First-principles data

formula & symmetry & theory & remark & total magnetic moment [μB/formula unit] \\
\hline
Zr5Ti7O24 & Pc & r²SCANh & - & 0.00 \\
Ag$_{2}$BaGeS$_{4}$ & I$\bar{4}$2m, #121 & r²SCAN & - & 0.00 \\
N$_{6}$Th$_{5}$ & C2/m, #12 & r²SCAN & - & 0.00 \\
Ca2Sc2S5 & Cmcm & r²SCAN+rVV10 & - & 0.00 \\
Cr$_{2}$F$_{9}$ & P1, #1 & r²SCAN+U & the magnetic order is undecided & 3.00 \\
rhombohedral Bi$_{2}$Te$_{3}$ & - & r²SCAN & - & 0.00 \\
F$_{4}$K$_{3}$O$_{2}$TiTl & I4mm, #107 & r²SCAN+rVV10 & - & 0.00 \\
GdO$_{19}$Ta$_{7}$ & P$\bar{6}$c2, #188 & r²SCAN & the magnetic order is undecided & 7.00 \\
Mo$_{7}$PbTc$_{2}$ & P4/nmm, #129 & PBEsol & - & 0.00 \\
Cd4TaNb3O14 & R-3m & r²SCAN & - & 0.00 \\
Al$_{4}$Co & Cmmm, #65 & r²SCAN & - & 0.00 \\
CoPd & P-6m2 & LAK & - & 2.30 \\
Si$_{5}$Sn & I$\bar{4}$m2, #119 & r²SCAN & - & 0.00 \\
KNb7O9 & P4/mmm & r²SCAN & - & 0.00 \\
Cr$_{2}$LiO$_{4}$ & Fd$\bar{3}$m, #227 & r²SCAN+U & - & 5.00 \\
Co$_{2}$Sc$_{2}$Sn & P4/mbm, #127 & r²SCAN & the magnetic order is undecided & 0.00 \\